compound & symmetry & method & result \\
\hline
CsAg2CrCl8 & P-1 & r²SCAN+U+rVV10 & Cl 3p electron count per atom (filled states) 5.5; centre of gravity of the occupied Cl 3p states with respect to the top of the valence band -2.25 eV \\
BaCoRuO6 & P312 & r²SCAN+U & O 2p electron count per atom (filled states) 4.8; centre of gravity of the occupied O 2p states with respect to the top of the valence band -3.22 eV \\
La$_3$WO$_6$(BO$_3$) & No. 173 & r²SCAN & B 2p electron count per atom (filled states) 1.0; centre of gravity of the occupied B 2p states with respect to the top of the valence band -3.93 eV; O 2p electron count per atom (filled states) 4.8; centre of gravity of the occupied O 2p states with respect to the top of the valence band -1.96 eV \\
SrCoGe2 & Cmcm & r²SCAN & Co 3d electron count per atom (filled states) 8.0; occupied Co 3d band center relative to the Fermi level -1.52 eV; Ge 4s electron count per atom (filled states) 1.5; occupied Ge 4s band center relative to the Fermi level -8.59 eV; Ge 4p electron count per atom (filled states) 3.1; occupied Ge 4p band center relative to the Fermi level -2.73 eV \\
Sr$_2$RhIrO$_8$ & No. 2 & r²SCAN & Rh 4d electron count per atom (filled states) 6.7; centre of gravity of the occupied Rh 4d states with respect to the top of the valence band -3.95 eV; Ir 5d electron count per atom (filled states) 5.9; centre of gravity of the occupied Ir 5d states with respect to the top of the valence band -5.73 eV; O 2p electron count per atom (filled states) 4.8; centre of gravity of the occupied O 2p states with respect to the top of the valence band -3.04 eV \\
Ni$_5$Ir & No. 12 & r²SCAN & Ni 3d electron count per atom (filled states) 8.8; occupied Ni 3d band center relative to the Fermi level -2.38 eV; Ir 5d electron count per atom (filled states) 8.1; occupied Ir 5d band center relative to the Fermi level -3.63 eV \\
La$_3$Pt$_6$Zn$_2$ & No. 229 & r²SCAN & La 5d electron count per atom (filled states) 2.2; occupied La 5d band center relative to the Fermi level -3.02 eV; La 4f electron count per atom (filled states) 0.2; occupied La 4f band center relative to the Fermi level -2.69 eV; Pt 5d electron count per atom (filled states) 9.0; occupied Pt 5d band center relative to the Fermi level -3.35 eV \\
MgCu$_3$Au$_4$ & No. 51 & r²SCAN & Cu 3d electron count per atom (filled states) 9.8; occupied Cu 3d band center relative to the Fermi level -2.49 eV; Au 5d electron count per atom (filled states) 9.8; occupied Au 5d band center relative to the Fermi level -4.92 eV \\